| compound | space group | functional | remark | result |
|---|---|---|---|---|
| Ga6AsN5 | P31m | GFN1-xTB (tight binding) | - | cell volume V 172.1 Å³; number of atoms in the cell 12; volume per atom 14.34 Å³ |
| GdPd₃ | Pm-3m | rev-vdW-DF2 | - | cell volume V (4 atoms) 69.56 Å³ |
| Rb₃Fe₂Cl₉ | P6₃mc | HSE06+D3 | - | cell volume V (Z = 2) 707.6 Å³ |
| Zn₁₅Ti₁₆SnO₄₈ | R3 | r2SCANh | - | cell volume V (hexagonal axes) 2491 Å³; number of atoms in the cell 240; volume per atom 10.38 Å³ |
| C5H8BrIN2OSe | P-1 | r2SCAN+D3(BJ) | - | cell volume V 504.4 Å³; number of formula units Z 2; volume per atom 13.27 Å³ |
| LaNiO3 | Pm-3m | DFT-r2SCAN | - | cell volume V 55.09 Å³; number of atoms in the cell 5 |
| Cs₂AgBi | Cmcm | HSEsol | - | cell volume V 680.6 Å³; number of formula units Z 4 |
| DyTiSbO₆ | Pna2₁ | DFT-r2SCAN | - | cell volume V 420.8 Å³; number of formula units Z 4 |
| NiPd | R-3m | MACE-MPA-0 (machine-learned potential) | - | cell volume V (hexagonal axes) 80.32 Å³; number of atoms in the cell 6 |
| CaMgTaN₃ | P2₁/m | DFT-PBEsol | - | cell volume V (12 atoms) 139.8 Å³ |
| Ru₅CoAl₄ | P4/mmm | BEEF-vdW | doubtful | cell volume V (Z = 1) 134.7 Å³ |
| Sc₆Al₂O | Fm-3m | DFT-HSE06 | - | cell volume V (36 atoms) 689.9 Å³; volume per atom 19.16 Å³ |
| MgCdZnMoO6 | R3 | DFT-PBEsol | - | cell volume V (hexagonal axes) 334.8 Å³; number of formula units Z 3 |
| BaCu2Se2 | I4/mmm | DFT-r2SCAN | - | cell volume V (Z = 2) 215.0 Å³ |
| Mg₃ZnO₄ | P-43m | DFT-PBE | - | cell volume V 97.88 Å³; number of formula units Z 1 |
| In2Pd3Zn | P4/mmm | SevenNet-0 (machine-learned potential) | - | cell volume V (6 atoms) 101.1 Å³ |